Simulation summary

- monoclinic Ru₄Ni₁₆Zr₃P₆ (Cm): GGA-PBEsol unit cell volume (Z = 2) 704.7 Å³, volume per atom 12.15 Å³
- NbC (Pm-3m): rMS-RPBEl unit cell volume (6 atoms) 83.59 Å³, volume per atom 13.93 Å³
- tetragonal BiBaLi (P4/nmm): r²SCAN unit cell volume (Z = 2) 196.9 Å³
- Ag2CdSnS2Se2 (P1): r²SCAN unit cell volume (16 atoms) 424.7 Å³
- cubic Ga₃AlMn₁₆Ti₄ (P4̄3m): GGA-PBEsol unit cell volume (24 atoms) 285.5 Å³
- orthorhombic NiTiGe₂ (Pmn2₁): r²SCAN unit cell volume (Z = 2) 117.9 Å³
- monoclinic CaSrRa₂Br₈ (C2/m): r2SCAN+rVV10+SOC unit cell volume 856.3 Å³, number of formula units Z 2, volume per atom 35.68 Å³
- triclinic MoSnO₄F₂ (P1̄): r2SCAN+rVV10 unit cell volume 198.9 Å³, number of atoms in the cell 16
- monoclinic Ba₂In₂O₅ (barium indate) (C2/m): SevenNet-l3i5 (machine-learned potential) unit cell volume 325.7 Å³, number of atoms in the cell 18, volume per atom 18.09 Å³
- hexagonal Ga₃PtPd₂Hf₃ (P6̄): r²SCAN unit cell volume 307.6 Å³, number of atoms in the cell 18
- orthorhombic GaPb₂SbSe₅ (Pnma): r²SCAN unit cell volume (36 atoms) 1054 Å³, volume per atom 29.29 Å³
- InAsS (P21/m): r²SCAN unit cell volume 132.8 Å³, number of atoms in the cell 6
- cubic InCr₆P (Pm3̄): MS1 unit cell volume (Z = 1) 97.06 Å³, volume per atom 12.13 Å³
- trigonal TiGe₂O₆ (P3̄1m): r2SCAN+rVV10 unit cell volume 85.68 Å³, number of formula units Z 1, volume per atom 9.520 Å³
- KAg2BaTe4 (I4mm): r²SCAN unit cell volume (16 atoms) 506.2 Å³
- tetragonal NiCaAsN (P4/nmm): BEEF-vdW unit cell volume 123.6 Å³, number of atoms in the cell 8
- rhombohedral CdNiLa₂O₆ (R3̄): CHGNet 0.3.0 (machine-learned potential) unit cell volume (hexagonal axes) 387.5 Å³, number of atoms in the cell 30
- tetragonal Mo₃Cu₂BaNa₂O₁₂ (I4₁/acd): r²SCAN unit cell volume (160 atoms) 2259 Å³
- trigonal Pb₂MgLi₆ (P3̄m1): r²SCAN unit cell volume (9 atoms) 168.7 Å³
- cubic Os₂Y (Fd3̄m): PET-MAD-S 1.6 (machine-learned potential) unit cell volume (24 atoms) 430.3 Å³
- Rb2Cu2PuS4 (C2/m): r²SCAN unit cell volume 423.9 Å³, number of formula units Z 2
- monoclinic HgZnCd₄Te₆ (Pm): r²SCAN unit cell volume 409.3 Å³, number of formula units Z 1, volume per atom 34.11 Å³
- rhombohedral AgGdO₂ (R3̄m): SOGGA unit cell volume (hexagonal axes, Z = 3) 200.7 Å³
- hexagonal AuLiSb (P6₃/mmc): GGA-PBEsol unit cell volume 117.5 Å³, number of atoms in the cell 6, volume per atom 19.59 Å³
- tetragonal Co₅Y₂LuCa₂C₅ (P4̄m2): r²SCAN unit cell volume (Z = 2) 462.6 Å³, volume per atom 15.42 Å³
- orthorhombic Ga₂SiSe (Aem2): vdW-DF-cx unit cell volume (Z = 8) 763.9 Å³
- YInSe3 (P3m1): rVV10 unit cell volume 148.0 Å³, number of formula units Z 1, volume per atom 29.60 Å³
- rhombohedral H₂Si₂O₃ (hydrogen silsesquioxane) (R3̄): r2SCAN+rVV10 unit cell volume (hexagonal axes, Z = 12) 1015 Å³, volume per atom 12.08 Å³
- orthorhombic Zn₃Cs₂GeSb₄ (C222): r²SCAN unit cell volume 632.8 Å³, number of atoms in the cell 20, volume per atom 31.64 Å³
- tetragonal HgCa₂NAs (P4/mmm): TM unit cell volume 101.5 Å³, number of atoms in the cell 5, volume per atom 20.29 Å³
- monoclinic Mg₃Sb₂ (magnesium antimonide) (P2/m): r²SCAN unit cell volume 844.8 Å³, number of formula units Z 6
- hexagonal H₄CoNBr₃ (P6₃): GGA-PBEsol unit cell volume (Z = 2) 281.9 Å³